Q: What does r²SCAN give for Zr3Cu4Si4 (Immm)?
A: The unscreened plasma frequency is 3.68 eV, the RMS Fermi velocity is 5.13 ×10⁵ m/s, the product of resistivity and mean free path is 19.5 ×10⁻¹⁶ Ω m², the minimum unscreened plasma frequency is 3.47 eV, the maximum Drude plasma frequency is 3.82 eV and the product of bulk resistivity and mean free path (ρ0λ) along the optimal axis is 18.8 ×10⁻¹⁶ Ω m².

Task: estimate the r²SCAN result for Mn2Pd4AlSn (R-3m).
Answer: unscreened plasma frequency 5.80 eV, RMS Fermi velocity 7.69 ×10⁵ m/s, product of resistivity and mean free path 12.0 ×10⁻¹⁶ Ω m², minimum unscreened plasma frequency 5.45 eV, maximum Drude plasma frequency 5.97 eV and product of bulk resistivity and mean free path (ρ0λ) along the optimal axis 11.3 ×10⁻¹⁶ Ω m²

Task: estimate the r²SCAN result for IrPd2Ga8 (C2/m).
Answer: unscreened plasma frequency 4.86 eV, RMS Fermi velocity 6.90 ×10⁵ m/s, product of resistivity and mean free path 15.9 ×10⁻¹⁶ Ω m², minimum unscreened plasma frequency 3.98 eV, maximum Drude plasma frequency 5.81 eV and product of bulk resistivity and mean free path (ρ0λ) along the optimal axis 12.5 ×10⁻¹⁶ Ω m²

Task: estimate the r²SCAN result for HfZr5Zn6 (Cmmm).
Answer: unscreened plasma frequency 1.95 eV, RMS Fermi velocity 4.11 ×10⁵ m/s, product of resistivity and mean free path 55.3 ×10⁻¹⁶ Ω m², minimum unscreened plasma frequency 1.93 eV, maximum Drude plasma frequency 1.97 eV and product of bulk resistivity and mean free path (ρ0λ) along the optimal axis 53.7 ×10⁻¹⁶ Ω m²

Q: What does r²SCAN give for FeCoIrAl (F-43m)?
A: The unscreened plasma frequency is 5.19 eV, the RMS Fermi velocity is 9.28 ×10⁵ m/s, the product of resistivity and mean free path is 17.4 ×10⁻¹⁶ Ω m² and the spin polarisation of the current is 100 %.

Task: estimate the r2SCAN+rVV10 result for Fr2Cr3Se6 (C2/m).
Answer: unscreened plasma frequency 1.45 eV, RMS Fermi velocity 2.63 ×10⁵ m/s, product of resistivity and mean free path 63.7 ×10⁻¹⁶ Ω m², minimum unscreened plasma frequency 0.64 eV, maximum Drude plasma frequency 1.73 eV and product of bulk resistivity and mean free path (ρ0λ) along the optimal axis 45.9 ×10⁻¹⁶ Ω m²

Q: What does r²SCAN give for Zn4Ga5Al2 (Immm)?
A: The unscreened plasma frequency is 7.26 eV, the RMS Fermi velocity is 10.7 ×10⁵ m/s, the product of resistivity and mean free path is 10.8 ×10⁻¹⁶ Ω m², the minimum unscreened plasma frequency is 5.59 eV, the maximum Drude plasma frequency is 9.35 eV and the product of bulk resistivity and mean free path (ρ0λ) along the optimal axis is 7.27 ×10⁻¹⁶ Ω m².

Task: estimate the r²SCAN result for Ti5Ge3N (P63/mcm).
Answer: unscreened plasma frequency 2.51 eV, RMS Fermi velocity 2.59 ×10⁵ m/s, product of resistivity and mean free path 21.3 ×10⁻¹⁶ Ω m², minimum unscreened plasma frequency 2.20 eV, maximum Drude plasma frequency 3.04 eV and product of bulk resistivity and mean free path (ρ0λ) along the optimal axis 15.0 ×10⁻¹⁶ Ω m²

Q: What does r2SCAN+rVV10 give for La8Sn3Sb3 (C2)?
A: The unscreened plasma frequency is 1.68 eV, the RMS Fermi velocity is 1.89 ×10⁵ m/s, the product of resistivity and mean free path is 36.6 ×10⁻¹⁶ Ω m², the minimum unscreened plasma frequency is 1.66 eV, the maximum Drude plasma frequency is 1.71 eV and the product of bulk resistivity and mean free path (ρ0λ) along the optimal axis is 35.2 ×10⁻¹⁶ Ω m².

Task: estimate the r²SCAN result for Rh8SbTe2 (Immm).
Answer: unscreened plasma frequency 3.14 eV, RMS Fermi velocity 2.62 ×10⁵ m/s, product of resistivity and mean free path 15.2 ×10⁻¹⁶ Ω m², minimum unscreened plasma frequency 2.85 eV, maximum Drude plasma frequency 3.28 eV and product of bulk resistivity and mean free path (ρ0λ) along the optimal axis 14.0 ×10⁻¹⁶ Ω m²

Q: What does r2SCAN+rVV10 give for Pt2Te3 (R-3m)?
A: The unscreened plasma frequency is 3.59 eV, the RMS Fermi velocity is 6.78 ×10⁵ m/s, the product of resistivity and mean free path is 27.0 ×10⁻¹⁶ Ω m², the minimum unscreened plasma frequency is 2.31 eV, the maximum Drude plasma frequency is 4.08 eV and the product of bulk resistivity and mean free path (ρ0λ) along the optimal axis is 21.0 ×10⁻¹⁶ Ω m².

Task: estimate the r²SCAN result for ScTi2 (Cmcm).
Answer: unscreened plasma frequency 1.07 eV, RMS Fermi velocity 1.55 ×10⁵ m/s, product of resistivity and mean free path 73.2 ×10⁻¹⁶ Ω m², minimum unscreened plasma frequency 1.03 eV, maximum Drude plasma frequency 1.11 eV and product of bulk resistivity and mean free path (ρ0λ) along the optimal axis 66.8 ×10⁻¹⁶ Ω m²